According to DFT (r2SCAN), aluminate sodalite Cd4Al6O12S has a magnetic moment per formula unit of 0.00 μB.
At the DFT (r2SCAN) level, Na3PtH3Cl in Pmmm shows a total magnetic moment of 0.00 μB/formula unit.
According to r²SCAN+rVV10, SmAuSb2 in P4/nmm, no. 129 (remark: 4f moments left out) has a magnetic moment per formula unit of 0.00 μB.
According to hybrid DFT (HSE06), MgMnIrPt in F-43m, no. 216 (remark: not the ground state) has a magnetic moment per formula unit of 4.73 μB.
According to r²SCAN+rVV10, Hf2TiO6 in P42/mnm, no. 136 has a total magnetic moment of 0.00 μB per formula unit.
According to DFT-PBEsol, Ta2W4Mo3 in P4/nmm, no. 129 has a total spin moment per formula unit of 0.00 μB.
At the DFT (r2SCAN) level, LiLaGeS4 in P21/m shows a total magnetic moment of 0.00 μB/formula unit.
At the DFT-PBE level, EuAuSb in P63/mmc, no. 194 shows a magnetic moment per formula unit of 7.0 μB.
At the DFT (r2SCAN) level, Fe3As in P63/mmc, no. 194 shows a total spin moment of 8.17 μB per formula unit.
At the r²SCAN+U level, Ba2CuUO6 in I4/m shows a total spin moment per formula unit of 0.00 μB.
According to rev-vdW-DF2, CoNi2Mn in R-3m, no. 166 (remark: another spin order may be lower) has a magnetic moment of 5.06 μB/formula unit.
According to DFT (LDA), Fe9Co2Ni in P4/mmm, no. 123 (remark: another spin order may be lower) has a net moment per formula unit of 26.30 μB.